Calculated properties

Compound  Space group  Functional  Result
Gd2Y3P4  P-3m1, trigonal  r2SCAN+rVV10  density 5.33 g/cm³; energy above competing phases -1 meV/atom; cohesive energy 5.64 eV/atom; states at Fermi level 0.15 per eV per atom
(SCl2)(SF6)(Cl2)2  P1, triclinic  r2SCAN+D4  density 2.17 g/cm³; energy above competing phases 53 meV/atom